Calculated properties

| formula | space group | functional | remark | result |
|---|---|---|---|---|
| Ca2InSbP | P21/m | r2SCAN+rVV10 | - | unit cell volume (10 atoms) 262.8 Å³ |
| SrV2Al9 | P6/mmm | PET-OMat-S (machine-learned potential) | - | unit cell volume 211.7 Å³; number of atoms in the cell 12; volume per atom 17.64 Å³ |
| LiCo2SbSe4 | I-42m | PET-OMAD-S (machine-learned potential) | - | volume of the unit cell 348.5 Å³; number of formula units Z 2; volume per atom 21.78 Å³ |
| InAl3P4 | Cm | r²SCAN | - | volume of the conventional unit cell 348.0 Å³; number of formula units Z 2 |
| FeIrNi2 | Fm-3m | PBE | doubtful: a missing or small moment may come from starting with too little spin, or none | cell volume 188.5 Å³; number of formula units Z 4 |
| carborundum | P63/mmc | r²SCAN | - | volume of the conventional unit cell (Z = 2) 33.25 Å³; volume per atom 8.312 Å³ |
| Bi2PdAuO6 | P21/c | r²SCAN | - | unit-cell volume (20 atoms) 286.6 Å³ |
| Ca3Bi3As2PSe2S | P1 | HSE06 | - | conventional cell volume (Z = 1) 315.9 Å³; volume per atom 26.32 Å³ |
| Ta4ZnSnC2 | P-6m2 | r²SCAN | - | volume of the conventional unit cell (8 atoms) 119.7 Å³; volume per atom 14.96 Å³ |
| WTiO4 | C2/m | MACE-MPA-0 (machine-learned potential) | - | unit cell volume (Z = 4) 304.8 Å³ |
| ZnSi2O5 | C2221 | r²SCAN | - | cell volume V (32 atoms) 414.7 Å³; volume per atom 12.96 Å³ |
| YTlGeCl6 | P312 | LDA | - | volume of the conventional unit cell (9 atoms) 252.0 Å³; volume per atom 28.00 Å³ |
| PbRhF6 | R-3m | SevenNet-0 (machine-learned potential) | - | volume of the conventional unit cell (hexagonal axes) 333.3 Å³; number of formula units Z 3 |
| NaLi2NpI6 | R3 | r2SCAN+rVV10 | - | cell volume (hexagonal axes, 30 atoms) 1062 Å³ |
| sodium orthogermanate | I-4 | r²SCAN | - | unit cell volume 315.7 Å³; number of atoms in the cell 18 |
| Li2TeS3 | Cc | PET-OMAD-S (machine-learned potential) | - | unit cell volume (24 atoms) 453.4 Å³; volume per atom 18.89 Å³ |